Calculated properties

* NbNi5Pd3 (Imm2), on the lattice of NbPd3Au5: PBEsol+DMFT linear specific heat coefficient γ 110.25 mJ/(mol K²)
* Nb2NiAs (P21/m): PBEsol+DMFT linear specific heat coefficient γ 6.712 mJ/(mol K²)
* Ga2V2O7 (C2/m), (010)-oriented surface, film thickness 8.5 Å: PBEsol+DMFT linear specific heat coefficient γ 63.97 mJ/(mol K²)
* MgTi4InN2 (P-6m2): PBEsol+DMFT linear specific heat coefficient γ 14.768 mJ/(mol K²)